{"compound": "Zr8Sn", "space_group": "I4/mmm", "method": "MACE-MPA-0 (machine-learned potential)", "cell volume V [Å³]": 409.2, "number of formula units Z": 2, "volume per atom [Å³]": 22.73}